Computed values

Hf₂TaCo in #123 | r2SCAN meta-GGA | unscreened free-electron (Drude) plasma energy 4.49 eV | minimum unscreened ħω_p over polarizations 3.11 eV | lowest bulk plasmon energy 18.85 eV | Q_LSP (−ε′/ε″) at 633 nm 0.26 | opaque-surface solar absorptance α_sol 40 % | visible light transmittance of a 10 nm film 23 %
Ag₃ZrTe₄ in #215 | r²SCAN+rVV10 | electronic density of states N(EF) with SO coupling 0.85 per eV per atom
Ta₃RuPt₂ in #51 | r2SCAN meta-GGA | 450 nm reflectance 52 % | 550 nm reflectance 58 % | 633 nm reflectance 60 % | 650 nm reflectance 60 %
FeRh₈ in #139 | r2SCAN meta-GGA | CIE 1976 lightness 92 | redness (a*) 0.00 | color parameter b* 2 | CIELAB chroma C* 2
Cs₅AmO₆ in #12 | r2SCAN meta-GGA | number of electrons in occupied 5p states per Cs atom 5.9 | band center ε_5p − E_VBM of occupied Cs states -8.55 eV | number of electrons in occupied 6d states per Am atom 1.7 | band center ε_6d − E_VBM of occupied Am states -3.28 eV | number of electrons in occupied 5f states per Am atom 5.7 | band center ε_5f − E_VBM of occupied Am states -2.27 eV
CaFe₂PN in #63 | r2SCAN meta-GGA | Ca-3d N(EF) per eV per Ca atom 0.023 | Fe-3d N(EF) per eV per Fe atom 0.19 | P-3p N(EF) per eV per P atom 0.022 | N-2p N(EF) per eV per N atom 0.055
BaNiCu in P21/m | r²SCAN+rVV10 | Ni quadrupolar coupling constant CQ (absolute value) 12.1 MHz | maximum nickel nuclear quadrupole resonance (NQR) frequency 6.54 MHz | Vzz at the Cu nucleus 4.62 ×10²¹ V/m² | EFG asymmetry (Cu) 0.34 | Cu quadrupolar coupling constant CQ (absolute value) 24.6 MHz | maximum copper nuclear quadrupole resonance (NQR) frequency 12.5 MHz
N₄S₅ in #4 | r²SCAN+D3(BJ)-ATM | average electron effective mass 1.56 m_e